[DFT (r2SCAN)] Sc5Ge3C (space group P63/mcm): energy above hull (E_hull) = 4 meV per atom, cohesive energy per atom = 5.26 eV per atom, Fermi-level density of states = 0.62 per eV per atom, γ_bare = 13.14 mJ/(mol K²), volumetric mass density = 4.63 g/cc
[PBEsol+DMFT] Y5NiTe4 (yttrium nickel telluride) (space group I4/m, #87), constrained to the Y5NiSe4 lattice: Sommerfeld coefficient = 15.52 mJ/(mol K²)
[DFT (r2SCAN)] Cs6K7 (space group P63/mmc): energy above hull (E_hull) = 2 meV per atom, cohesive energy per atom = 0.78 eV per atom, Fermi-level density of states = 0.91 per eV per atom, γ_bare = 27.8 mJ/(mol K²), volumetric mass density = 1.40 g/cc
[PBEsol+DMFT] Pd-Ag compound Pd8Ag (space group I4/mmm, #139), (110)-oriented surface, film 11.7 angstroms in thickness: Sommerfeld coefficient = 41.976 mJ/(mol K²)
[PBEsol+DMFT] Ru-Ir-Co compound Ru2Ir2Co (space group R3m, #160): Sommerfeld coefficient = 22.860 mJ/(mol K²)
[DFT (r2SCAN)] As2 Ge2 Hf1 Zr1 (space group P4mm, #99): energy above hull (E_hull) = 64 meV per atom, cohesive energy per atom = 5.02 eV per atom, Fermi-level density of states = 0.31 per eV per atom, γ_bare = 4.38 mJ/(mol K²), volumetric mass density = 8.36 g/cc, E_form (SOC) = -0.765 eV per atom
[DFT (r2SCAN)] Sc-Co-Ru compound Sc4CoRu (space group I422, #97): energy above hull (E_hull) = 68 meV per atom, cohesive energy per atom = 4.81 eV per atom, Fermi-level density of states = 0.85 per eV per atom, γ_bare = 12.06 mJ/(mol K²), volumetric mass density = 4.90 g/cc
[DFT (r2SCAN)] ScPdAs (scandium palladium arsenide) (space group P2_1/m, #11): energy above hull (E_hull) = 0.0 meV per atom, cohesive energy per atom = 4.87 eV per atom, Fermi-level density of states = 0.12 per eV per atom, γ_bare = 0.87 mJ/(mol K²), volumetric mass density = 7.33 g/cc
[DFT (r2SCAN)] YBO3 (space group Cmcm): C_V,m at 50 K = 7.0 J/(mol K), C_V,m at 100 K = 26.5 J/(mol K), C_V,m at 200 K = 57.5 J/(mol K), C_V,m at 298 K = 78.0 J/(mol K), C_V,m at 600 K = 107.0 J/(mol K), C_V,m at 1000 K = 117.5 J/(mol K)
[r²SCAN+U] NiSb2O6 (space group P42/mnm): entropy of lattice vibrations at 50 K = 5.4 J/(mol K), entropy of lattice vibrations at 100 K = 28.8 J/(mol K), entropy of lattice vibrations at 200 K = 90.0 J/(mol K), entropy of lattice vibrations at 298 K = 147.6 J/(mol K), entropy of lattice vibrations at 600 K = 278.1 J/(mol K), entropy of lattice vibrations at 1000 K = 386.1 J/(mol K)
[PBEsol+DMFT] Zr-Fe-Ir compound Zr3Fe2Ir (space group P4/mmm, #123), (110)-oriented surface, film 6.8 angstroms in thickness: Sommerfeld coefficient = 41.442 mJ/(mol K²)
[r²SCAN, harmonic, at constant volume] Be15PbGe16P32 (space group P-4): constant-volume heat capacity at 298 K (r2SCAN, harmonic approximation) = 1280 J/(mol K)
[PBEsol+DMFT] Co-Ni-Cu compound CoNi4Cu5 (space group C2/m, #12): Sommerfeld coefficient = 118.8 mJ/(mol K²)
[PBEsol+DMFT] Hf1 Se3 Te1 V1 (space group P3m1, #156), constrained to the HfTaSe3Te lattice: Sommerfeld coefficient = 35.010 mJ/(mol K²)
[DFT (r2SCAN)] Mg-Ni-Pd-In compound Mg3Ni2PdIn3 (space group P-62m, #189): energy above hull (E_hull) = 84 meV per atom, cohesive energy per atom = 3.10 eV per atom, Fermi-level density of states = 0.39 per eV per atom, γ_bare = 8.19 mJ/(mol K²), volumetric mass density = 6.86 g/cc
[DFT (r2SCAN)] Ni-Zn-Sn compound Ni2Zn3Sn2 (space group P6_3/mmc, #194): energy above hull (E_hull) = 0.0 meV per atom, cohesive energy per atom = 3.08 eV per atom, Fermi-level density of states = 0.28 per eV per atom, γ_bare = 4.55 mJ/(mol K²), volumetric mass density = 8.17 g/cc, E_form (SOC) = -0.191 eV per atom
[r²SCAN+rVV10] In2SnSb3 (indium tin antimonide) (space group Cc, #9): energy above hull (E_hull) = 107 meV per atom, cohesive energy per atom = 2.89 eV per atom, Fermi-level density of states = 0.33 per eV per atom, γ_bare = 4.74 mJ/(mol K²), volumetric mass density = 5.53 g/cc, E_form (SOC) = -0.032 eV per atom
[DFT (r2SCAN)] La-Ru-Ga compound LaRu2Ga3 (space group Cmcm, #63): energy above hull (E_hull) = 0.0 meV per atom, cohesive energy per atom = 4.71 eV per atom, Fermi-level density of states = 0.54 per eV per atom, γ_bare = 7.56 mJ/(mol K²), volumetric mass density = 8.32 g/cc
[DFT (r2SCAN)] Ti3P2 (space group Pnma): energy above hull (E_hull) = 0.0 meV per atom, cohesive energy per atom = 5.44 eV per atom, Fermi-level density of states = 0.51 per eV per atom, γ_bare = 6.00 mJ/(mol K²), volumetric mass density = 4.52 g/cc [experimental value: Ti3P2 (phase not stated): density 4.646 g/cm³ (X-ray)]
[PBEsol+DMFT] Nb (space group Im-3m): Sommerfeld coefficient = 3.879 mJ/(mol K²) [experimental value: Sommerfeld coefficient 7.79 mJ/(mol K²) (bcc)]
[DFT (r2SCAN)] As2 O8 Zn3 (space group P2_1/c, #14): entropy of lattice vibrations at 50 K = 22 J/(mol K), entropy of lattice vibrations at 100 K = 74 J/(mol K), entropy of lattice vibrations at 200 K = 179 J/(mol K), entropy of lattice vibrations at 298 K = 266 J/(mol K), entropy of lattice vibrations at 600 K = 456 J/(mol K), entropy of lattice vibrations at 1000 K = 612 J/(mol K)
[PET-OMat, harmonic, at constant volume, on a structure that the potential relaxed and DFT didn't] Ge1 S5 V2 (space group P-4m2, #115): harmonic vibrational heat capacity at T = 298 K using a machine-learning force field (MLFF) = 176.0 J/(mol K)
[PBEsol+DMFT] YTiS (space group P4/nmm): Sommerfeld coefficient = 13.287 mJ/(mol K²)
[DFT (r2SCAN)] Sr-Mg-Ga compound SrMg5Ga2 (space group Immm, #71): energy above hull (E_hull) = 0.0 meV per atom, cohesive energy per atom = 2.25 eV per atom, Fermi-level density of states = 0.38 per eV per atom, γ_bare = 7.04 mJ/(mol K²), volumetric mass density = 3.01 g/cc
[DFT (r2SCAN)] Ce6Pd6P17 (space group I-43m): energy above hull (E_hull) = 36 meV per atom, cohesive energy per atom = 4.64 eV per atom, Fermi-level density of states = 0.25 per eV per atom, γ_bare = 16.8 mJ/(mol K²), volumetric mass density = 5.92 g/cc
[DFT (r2SCAN)] Ca3Zn2Ge2 (calcium zinc germanide) (space group C2/m, #12): energy above hull (E_hull) = 65 meV per atom, cohesive energy per atom = 2.97 eV per atom, Fermi-level density of states = 0.36 per eV per atom, γ_bare = 6.02 mJ/(mol K²), volumetric mass density = 4.04 g/cc
[DFT (r2SCAN)] As1 Cu1 In2 S2 (space group I-4m2, #119): C_V,m at 50 K = 51.0 J/(mol K), C_V,m at 100 K = 93.6 J/(mol K), C_V,m at 200 K = 129.0 J/(mol K), C_V,m at 298 K = 139.8 J/(mol K), C_V,m at 600 K = 147.0 J/(mol K), C_V,m at 1000 K = 148.8 J/(mol K)
[DFT (r2SCAN)] HfTi2O (space group Cmmm): energy above hull (E_hull) = 0.0 meV per atom, cohesive energy per atom = 6.20 eV per atom, Fermi-level density of states = 0.48 per eV per atom, γ_bare = 4.56 mJ/(mol K²), volumetric mass density = 8.31 g/cc, E_form (SOC) = -1.554 eV per atom
[PET-OMAD-S (machine-learned potential)] BaPdP (barium palladium phosphide) (space group P6_3/mmc, #194): lowest zone-center optical phonon frequency (negative if imaginary) = 65.28 cm⁻¹, direction-averaged CLTE at room temperature = 19.90 ppm/°C, in-plane (⊥ c) coefficient of linear thermal expansion at room temperature = -7.980 ppm/°C, linear expansion coefficient α_∥c at room temperature = 75.67 ppm/°C, Grüneisen coefficient at a temperature of 300 K = 2.553, Cp (300 K) = 74.64 J/(mol K)
[DFT (r2SCAN)] V-Rh-Pt compound VRhPt2 (space group P4/mmm, #123): energy above hull (E_hull) = 0.0 meV per atom, cohesive energy per atom = 5.87 eV per atom, Fermi-level density of states = 0.97 per eV per atom, γ_bare = 9.12 mJ/(mol K²), volumetric mass density = 15.75 g/cc, E_form (SOC) = -0.499 eV per atom
[r²SCAN+rVV10] Ba2Pt4Bi3Sb (barium platinum bismuth antimonide) (space group P-4m2, #115): energy above hull (E_hull) = 34 meV per atom, cohesive energy per atom = 4.65 eV per atom, Fermi-level density of states = 0.52 per eV per atom, γ_bare = 12.2 mJ/(mol K²), volumetric mass density = 11.71 g/cc, E_form (SOC) = -0.639 eV per atom
[PBEsol+DMFT] Sc3FeO (scandium iron oxide) (space group Pm-3m, #221), -0.5% isotropic strain within the (111) plane: Sommerfeld coefficient = 72.75 mJ/(mol K²)